First-principles data

Q: What does DFT-r2SCAN give for CuPbSm (No. 194)?
A: The ΔE$_{f}$ is -0.5 eV per atom.

Q: What does r²SCAN+rVV10 give for AtBrTl$_{2}$ (No. 166)?
A: The energy above the hull (EAH) is 28 meV per atom, the density is 7.31 g/cm^3 and the SOC-corrected formation energy is -0.626 eV per atom.

Task: estimate the PET-MAD-S 1.6+D3(BJ) (machine-learned potential) result for ScGe2NbO8 (I-4).
Answer: lowest optical-branch frequency at the BZ center (negative for an imaginary mode) 153.7 cm⁻¹, mean κ$_{lat}$ (T = 300 K) 7.790 W m⁻¹ K⁻¹, lattice thermal conductivity perpendicular to the c axis at room temperature 9.404 W m⁻¹ K⁻¹, lattice contribution to the c-axis thermal conductivity at room temperature 4.561 W m⁻¹ K⁻¹ and average κ$_{L}$ at room temperature (isotopically pure) 7.859 W m⁻¹ K⁻¹

Q: What does r²SCAN+rVV10 with HSE06 band edges give for a vacant barium site in barium ditelluride (No. 140) (in the growth regime where the defect forms most readily) (remark: further charges may be stable)?
A: The energy of formation for net charge 0 with the electron chemical potential at the VBM is 1.36 eV, the energy of formation for net charge -1 with the electron chemical potential at the VBM is 1.41 eV and the energy of formation for net charge -2 with the electron chemical potential at the VBM is 1.59 eV.

Q: What does DFT-r2SCAN give for CuPt$_{2}$Sc (No. 123) (remark: metallic, and in good metals electrons carry most of the heat)?
A: The ratio of bulk to shear moduli (K/G) is 2.39, the longitudinal sound velocity v$_{L}$ is 4.59 km/s, the transverse speed of sound is 2.38 km/s, the average acoustic velocity is 2.66 km/s, the Debye temperature is 321 K and the κ$_{L}$,min is 0.85 W m⁻¹ K⁻¹.

Task: estimate the r²SCAN+rVV10 result for C18H16Br2N4 (P21/c).
Answer: effective electron mass at 2° to the a direction 2.6 m_e and electron effective mass along the b axis 4.0 m_e

Q: What does DFT-r2SCAN give for BaGaZn (No. 187)?
A: The ratio of absorption cross-section to particle volume for a small sphere suspended in water at wavelengths of 400 to 700 nm is 26 μm²/μm³ and the ratio of absorption cross-section to particle volume for a small sphere suspended in water at wavelengths of 700 to 1350 nm is 5.9 μm²/μm³.

Task: estimate the r²SCAN with HSE06 band edges result for a-Al$_{2}$O$_{3}$ covered by crystalline MoWC$_{2}$, with 4.5 O/nm² at the interface (remark: a learned potential made the glass; doubtful).
Answer: hole injection barrier 3.75 eV

Q: What does HISS give for kesterite-type copper zinc tin sulphide?
A: The theoretical VBM–CBM gap is 2.1 eV.

Q: What does r²SCAN+rVV10 give for C$_{4}$H$_{8}$CuN$_{2}$O$_{4}$ (No. 14)?
A: The main component V$_{zz}$ of the EFG tensor at Cu is -7.83 ×10²¹ V/m², the EFG asymmetry parameter η at the Cu site is 0.61, the magnitude of e²qQ/h at the Cu site is 41.6 MHz and the highest NQR transition frequency for Cu is 22.1 MHz.

Task: estimate the r²SCAN+U result for Ca2NiPtO6 (P21/c).
Answer: spin polarization at E$_{F}$ 96 %

Task: estimate the rev-vdW-DF2 result for S$_{8}$SnW$_{2}$ (No. 164).
Answer: average DOS within approximately ±0.4 eV of the Fermi level 0.562 states/eV per atom

Task: estimate the DFT-HSE06 result for α-terbium pyrosilicate(01$\bar{1}$) surface (outermost layer O, subsurface TbO$_{2}$, from the bulk band edges) (remark: 4f levels left out).
Answer: valence band maximum below the vacuum level 7.5 eV

Task: estimate the DFT-r2SCAN result for Sr2MgIrO6 (I4/m).
Answer: bulk modulus B$_{0}$ 142 GPa

Q: What does DFT-r2SCAN give for CoMg$_{3}$Rh$_{2}$Sn$_{3}$ (No. 189)?
A: The magnitude of the spin contribution to the cobalt magnetic moment in the presence of SOC is 0.88 Bohr magnetons and the total spin magnetic moment with spin-orbit coupling is 0.68 μB per formula unit.

Task: estimate the DFT-r2SCAN result for CaGe$_{2}$IrZn (No. 119).
Answer: mean Ca Bader volume 13.6 Å3, mean Ir Bader volume 23.8 Å3, mean Zn Bader volume 13.6 Å3 and mean Ge Bader volume 19.9 Å3

Q: What does r²SCAN+U give for B$_{2}$MnO$_{6}$Zr(01$\bar{1}$2) surface (No. 148) (outermost layer a half-occupied layer of O, subsurface a half-occupied layer of B$_{2}$O$_{2}$, a half-occupied layer of O and MnZr, from the bulk band edges)?
A: The surface electron affinity is 3.2 eV.

Task: estimate the r²SCAN shifted to the HSE06 gap result for CsSrNp2O7 (P4/mmm).
Answer: n(0) 2.11, high-frequency dielectric constant 4.44, refractive index at 589 nm 2.41, optical birefringence (λ → ∞) 0.131, Δn at 589 nm 0.471 and direct absorption edge (α = 1 μm⁻¹) 2.32 eV

Q: What does DFT-r2SCAN give for Eu$_{2}$IrMgO$_{6}$ (No. 14)?
A: The net magnetization is 1.1 μB/atom.

Task: estimate the DFT-r2SCAN result for NiPd$_{2}$(010) surface (No. 71).
Answer: surface formation energy 1.9 J/m²

Task: estimate the DFT-r2SCAN result for C15 HfCo2 (Fd-3m).
Answer: ratio of absorption cross-section to particle volume for a small sphere suspended in water at wavelengths of 400 to 700 nm 10 μm²/μm³ and ratio of absorption cross-section to particle volume for a small sphere suspended in water at wavelengths of 700 to 1350 nm 3.3 μm²/μm³

Task: estimate the DFT-r2SCAN result for Hf2Os4SnSi (P4/mmm).
Answer: volume per atom 16 Å^3/atom

Task: estimate the DFT-PBEsol result for BaS$_{3}$Sr$_{2}$ (No. 71).
Answer: v$_{t}$ (polycrystal) 2.776 km/s and Debye temperature (elastic) 300.9 K

Task: estimate the r²SCAN+rVV10 result for Sr8P5I (I-4).
Answer: ΔE$_{f}$ -1.4 eV per atom